Simulation summary

[SevenNet-0 (machine-learned potential)] c-TiS₂: volume of the conventional unit cell (Z = 16) = 945.7 Å³
[MS1] Ba2ZnAs2 (space group Ibam): volume of the conventional unit cell (20 atoms) = 619.4 Å³
[r2SCAN] tetragonal CaAu₂O₄ (space group I4₁/a): volume of the conventional unit cell (28 atoms) = 363.9 Å³
[r2SCAN] hexagonal Na₃P (space group P6/mmm): volume of the conventional unit cell (Z = 1) = 121.6 Å³